Computed values

r2SCAN+U gives Al1 Fe1 Ga1 In2 N1 O6 (P63mc, No. 186) a modulus of rigidity of 80 GPa and a Young's modulus (Y) of 211 GPa.

r2SCAN meta-GGA gives Ba3 Ca1 Ge2 O6 (P-3m1, No. 164) a modulus of rigidity of 43.7 GPa, a Young's modulus (Y) of 109 GPa, a Poisson's ratio ν of 0.25, a ρ_calc of 5.40 g/cm3, an inverse volume compressibility of 74.0 GPa and a universal elastic anisotropy index of 0.20.

GGA-PBEsol predicts that CsCl-type CuBe has a modulus of rigidity of 79 GPa and a Young's modulus (Y) of 202 GPa.

r2SCAN meta-GGA predicts that C1 N2 Ti4 (Cmcm, No. 63) has a modulus of rigidity of 155 GPa, a Young's modulus (Y) of 384 GPa, a Poisson's ratio ν of 0.24, a ρ_calc of 5.19 g/cm3, an inverse volume compressibility of 250 GPa and a universal elastic anisotropy index of 0.13.